First-principles data

Compound & Space group & Functional & Remark & Result \\
\hline
KNa5H4F2 & Cm & DFT-LDA & - & unit cell volume 317.2 Å³; number of formula units Z 2 \\
Zn2Si7P2S & P-4m2 & HSE & - & unit cell volume 237.8 Å³; number of formula units Z 1; volume per atom 19.82 Å³ \\
NaScO2 & I4_1/amd & SevenNet-l3i5 (machine-learned potential) & - & unit cell volume (Z = 4) 186.8 Å³ \\
LiZn2AlO4 & I-42m & r2SCAN+D4 & - & unit cell volume 173.5 Å³; number of atoms in the cell 16; volume per atom 10.84 Å³ \\
WIr2Co & P4/mmm & GGA-PBEsol & - & unit cell volume (Z = 1) 53.76 Å³ \\
Ti2S3Te & P3m1 & rev-vdW-DF2 & - & unit cell volume 251.5 Å³; number of formula units Z 2 \\
akimotoite (MgSiO3) & R-3 & r2SCAN+D3 & - & unit cell volume (hexagonal axes, Z = 6) 260.1 Å³; volume per atom 8.670 Å³ \\
Nb9Pd & Cmmm & r2SCAN+rVV10 & - & unit cell volume (20 atoms) 350.0 Å³; volume per atom 17.50 Å³ \\
Y2AgHg3 & Pmm2 & r2SCAN+rVV10 & - & unit cell volume 137.5 Å³; number of formula units Z 1; volume per atom 22.91 Å³ \\
TiMoAl6 & C2/m & EAM (force field) & doubtful: it relaxed to a cell whose proportions differ from the given one's by over 8% & unit cell volume 272.1 Å³; number of atoms in the cell 16 \\
CdPbGeO4 & Pmc2_1 & r²SCAN & - & unit cell volume (Z = 2) 195.6 Å³ \\
La6Gd2O11 & Pm & r²SCAN & - & unit cell volume 324.7 Å³; number of atoms in the cell 19 \\
Zr4Se3S & C2 & PET-OMat-S (machine-learned potential) & - & unit cell volume 315.0 Å³; number of atoms in the cell 16 \\
Ti2V2ZnAlC2 & Imm2 & MACE-MPA-0 (machine-learned potential) & - & unit cell volume (32 atoms) 415.6 Å³; volume per atom 12.99 Å³ \\
Sr3AlO & Pm-3m & optB88-vdW & - & unit cell volume (Z = 1) 136.8 Å³ \\
TlGaPAs & Ima2 & MACE-MPA-0 (machine-learned potential) & - & unit cell volume 820.7 Å³; number of formula units Z 8 \\
Ba2CuTeSe6 & I4/m & r²SCAN & - & unit cell volume (20 atoms) 574.8 Å³ \\
MnNiSi & P-62m & r2SCAN+rVV10 & - & unit cell volume (9 atoms) 107.6 Å³; volume per atom 11.96 Å³ \\
Eu2SnCl6 & I4/mmm & r2SCAN+rVV10 & - & unit cell volume (Z = 2) 488.7 Å³ \\
Sc4BiTe4 & C2/m & GGA-PBEsol & - & unit cell volume (18 atoms) 486.8 Å³; volume per atom 27.04 Å³ \\
β-Al2TiO5 & Cmcm & rigid-ion Morse (force field) & doubtful: it relaxed to a cell whose proportions differ from the given one's by over 8% & unit cell volume (Z = 4) 327.2 Å³ \\
ScCuS2 & P3m1 & GGA-PBE & - & unit cell volume (Z = 1) 73.58 Å³; volume per atom 18.40 Å³ \\
Ba3Cd2As4 & C2/m & r2SCAN+rVV10 & - & unit cell volume 530.1 Å³; number of formula units Z 2 \\
La2Au3Al5 & Ibam & GGA-PBEsol & - & unit cell volume 811.6 Å³; number of formula units Z 4 \\